Pd2Cd2In (space group P4/mbm)
functional: r2SCAN meta-GGA
cell volume V: 190.0 Å³
number of formula units Z: 2
volume per atom: 19.00 Å³

PaIO6 (space group R-3)
functional: r2SCAN meta-GGA
unit cell volume (hexagonal axes): 364.3 Å³
number of formula units Z: 3

CsYBeF6 (space group P2_1/m)
functional: r2SCAN meta-GGA
volume of the unit cell (18 atoms): 264.6 Å³

Ca6MgO7 (space group R-3m)
functional: r2SCAN meta-GGA
volume of the unit cell (hexagonal axes, Z = 3): 549.8 Å³
volume per atom: 13.09 Å³